{"formula": "Ag₃F₈Se", "sg": "C222", "xc": "r2SCAN", "unit-cell volume [Å³]": 421.4, "number of formula units Z": 2}
{"formula": "V3MnIr4", "sg": "Cmmm", "xc": "r2SCAN", "remark": "doubtful", "unit-cell volume [Å³]": 220.7, "number of atoms in the cell": 16}
{"formula": "Dy3Pd2Ga9", "sg": "Immm", "xc": "r2SCAN", "unit-cell volume [Å³]": 499.2, "number of atoms in the cell": 28}
{"formula": "chalcopyrite AgGaSe2", "sg": "I-42d", "xc": "GAM", "unit-cell volume (Z = 4) [Å³]": 440.1}
{"formula": "BaGeSiZn₂", "sg": "Imm2", "xc": "r2SCAN", "unit-cell volume (10 atoms) [Å³]": 212.5}
{"formula": "PaPd₂Sn", "sg": "Fm3̄m", "xc": "r2SCAN", "unit-cell volume (16 atoms) [Å³]": 319.7}
{"formula": "perovskite DyO₃V", "xc": "r2SCAN+U", "unit-cell volume (Z = 4) [Å³]": 223.4}
{"formula": "O₃SbSc", "sg": "R3m", "xc": "OFR2", "unit-cell volume (hexagonal axes, 15 atoms) [Å³]": 219.0}